DFT results

SOGGA11 run on orthorhombic W3NbTa2 [Cmmm] finished: unit cell volume (12 atoms) = 204.2 Å³
PBEsol run on orthorhombic ZnAuNi2 [Cmmm] finished: unit cell volume = 101.7 Å³, number of atoms in the cell = 8
r2SCAN run on tetragonal GaCuPd2 [I4/mmm] finished: unit cell volume = 109.5 Å³, number of formula units Z = 2
MACE-MPA-0 (machine-learned potential) run on orthorhombic NaIO3 (sodium iodate) [Pnma] finished: unit cell volume (20 atoms) = 313.0 Å³
MACE-MPA-0 (machine-learned potential) run on orthorhombic HfGeO4 (hafnium germanate) [Pnc2] (remark: doubtful: it relaxed to a cell whose proportions differ from the given one's by over 8%) finished: unit cell volume = 124.8 Å³, number of formula units Z = 2, volume per atom = 10.40 Å³
PET-MAD-S 1.6 (machine-learned potential) run on orthorhombic ordered W0.5Mo1.5Nb [Amm2] finished: unit cell volume (12 atoms) = 198.0 Å³, volume per atom = 16.50 Å³
r2SCAN run on cubic cesium perchlorate finished: unit cell volume = 492.0 Å³, number of atoms in the cell = 24
PET-OMAD-S (machine-learned potential) run on hexagonal Ti4GeC2Sb [P-6m2] finished: unit cell volume = 110.0 Å³, number of atoms in the cell = 8, volume per atom = 13.75 Å³